Task: estimate the DFT (PBEsol) result for Ba2ScO4 (I4/mmm).
Answer: plasma energy (carriers by spin, minority) 1.6 eV, states at Fermi level (carriers by spin, minority) 0.86 per eV per atom, electron phonon coupling lambda (carriers by spin, minority) 0.85 and transport electron phonon coupling (carriers by spin, minority) 0.83

Task: estimate the r2SCAN meta-GGA result for Pt2Ge (I4/mmm).
Answer: plasma energy 7.2 eV, root mean square Fermi speed 1.12 ×10⁶ m/s, coupling weighted logarithmic mean phonon energy 9.0 meV, coupling weighted root mean square phonon energy 13 meV, lambda times mean square phonon energy 48 meV² and phonon energy below which half of lambda lies 8.4 meV

Task: estimate the r2SCAN meta-GGA result for Sn4La10O3 (I4/mmm).
Answer: plasma energy 3.2 eV, root mean square Fermi speed 0.36 ×10⁶ m/s, coupling weighted logarithmic mean phonon energy 11 meV, coupling weighted root mean square phonon energy 15 meV, lambda times mean square phonon energy 160 meV² and phonon energy below which half of lambda lies 10 meV

Q: What does r2SCAN meta-GGA give for Rh4ZrY3 (P4/mmm)?
A: The plasma energy is 4.1 eV, the root mean square Fermi speed is 0.51 ×10⁶ m/s, the coupling weighted logarithmic mean phonon energy is 11 meV, the coupling weighted root mean square phonon energy is 14 meV, the lambda times mean square phonon energy is 43 meV² and the phonon energy below which half of lambda lies is 11 meV.